DFT results

rVV10 gives PtS$_6$F$_2$ (space group C2/m, no. 12) (remark: without LO-TO splitting) a top optical phonon of 508 cm⁻¹.

DFT-PBEsol predicts that MgMnPt4Au2N2 (space group I4/mmm) (on the lattice of MgMnNi4Au2N2) (remark: without LO-TO splitting) has a top optical phonon of 945 cm⁻¹.

PET-OMat-S (machine-learned potential) gives VNi$_5$ (space group C2/m, no. 12) (+1.5% uniaxial strain along [001], other dimensions held) (remark: without LO-TO splitting) a top optical phonon of 267 cm⁻¹.

PET-OMat-S (machine-learned potential) gives CaIrSn (space group P4/nmm) (-1.5% biaxial strain in the (001) plane) (remark: without LO-TO splitting) a top optical phonon of 209 cm⁻¹.

DFT-HSE06 gives CaMn2Si2N (space group I4/mmm) (remark: not the ground state; doubtful; without LO-TO splitting) a top optical phonon of 1018 cm⁻¹.

DFT-HSE06 gives BeCu$_2$BrCl$_3$ (space group Cm, no. 8) (-2.4% biaxial strain in the (010) plane, other dimensions held) (remark: without LO-TO splitting) a top optical phonon of 562 cm⁻¹.

r2SCAN+U predicts that aeschynite-type YCrWO$_6$ (remark: without LO-TO splitting) has a top optical phonon of 887 cm⁻¹.

DFT-r2SCAN gives LuScAu2O6 (space group P2/m) (+3% biaxial strain in the (100) plane) (remark: without LO-TO splitting) a top optical phonon of 748 cm⁻¹.